Calculated properties

Zn3Ag2Y (P6/mmm, No. 191) | r²SCAN | E_above_hull 14 meV/atom | cohesion energy 2.66 eV atom⁻¹ | DOS at E_F 0.44 per eV per atom | bare electronic specific heat coefficient γ 6.24 mJ/(mol K²) | ρ_calc 7.74 g/cc